1. Ba3BiAs (P21/c, monoclinic): r²SCAN+rVV10 quadrupole coupling size (As) 37.8 MHz, highest NQR line (As) 20.3 MHz
2. TlYbF3 (Pm-3m), on the lattice of CsYbF3: HSE (remark: 4f levels left out) calculated band gap 5.71 eV